First-principles data

Calculations on RbGaMo2O8 (space group #164) with DFT-r2SCAN yield an electron occupation of the 4p subshell per rubidium atom of 6.0, a centroid of the occupied Rb 4p PDOS (E_VBM = 0) of -7.93 eV, an electron occupation of the 4s subshell per gallium atom of 0.4, a centroid of the occupied Ga 4s PDOS (E_VBM = 0) of -6.26 eV, an electron occupation of the 4p subshell per gallium atom of 0.7 and a centroid of the occupied Ga 4p PDOS (E_VBM = 0) of -4.25 eV.
With DFT-r2SCAN, we obtain for TaNb2C3 (space group #12) an electron occupation of the 5d subshell per tantalum atom of 3.6, an electron occupation of the 4d subshell per niobium atom of 3.9, an electron occupation of the 2p subshell per carbon atom of 3.3 and a C 2p-band center vs. EF (occupied states) of -4.69 eV.
With DFT-r2SCAN, we obtain for Nb5Ge2Sb (space group #140) an electron occupation of the 5s subshell per antimony atom of 1.3, a Sb 5s-band center vs. EF (occupied states) of -11.10 eV, an electron occupation of the 5p subshell per antimony atom of 3.3 and a Sb 5p-band center vs. EF (occupied states) of -4.62 eV.
Calculations on La4Au2O (space group #64) with DFT-r2SCAN yield an electron occupation of the 2p subshell per oxygen atom of 4.7 and an O 2p-band center vs. EF (occupied states) of -5.15 eV.
With DFT-r2SCAN, we obtain for Pt3Si (space group #11) an electron occupation of the 5d subshell per platinum atom of 9.0, a Pt 5d-band center vs. EF (occupied states) of -3.63 eV, an electron occupation of the 3p subshell per silicon atom of 2.7 and a Si 3p-band center vs. EF (occupied states) of -5.68 eV.
With r2SCAN+rVV10, we obtain for C13H17NOS (space group P-1) an electron occupation of the 2p subshell per carbon atom of 2.8, a centroid of the occupied C 2p PDOS (E_VBM = 0) of -5.28 eV, an electron occupation of the 1s subshell per hydrogen atom of 0.7, a centroid of the occupied H 1s PDOS (E_VBM = 0) of -5.67 eV, an electron occupation of the 2p subshell per oxygen atom of 4.3 and a centroid of the occupied O 2p PDOS (E_VBM = 0) of -4.11 eV.
With DFT-r2SCAN, we obtain for Ni2AgZn3 (space group P4/mmm) an electron occupation of the 3d subshell per nickel atom of 9.1, a Ni 3d-band center vs. EF (occupied states) of -1.88 eV, an electron occupation of the 4d subshell per silver atom of 9.9, an Ag 4d-band center vs. EF (occupied states) of -5.41 eV, an electron occupation of the 3d subshell per zinc atom of 10 and a Zn 3d-band center vs. EF (occupied states) of -7.59 eV.
Calculations on Rb3Ce2ThS6 (space group #12) with r2SCAN+rVV10 yield an electron occupation of the 4p subshell per rubidium atom of 6.0, a Rb 4p-band center vs. EF (occupied states) of -12.78 eV, an electron occupation of the 5d subshell per cerium atom of 1.8, an electron occupation of the 4f subshell per cerium atom of 1.2, a Ce 4f-band center vs. EF (occupied states) of -0.97 eV and an electron occupation of the 6d subshell per thorium atom of 2.3.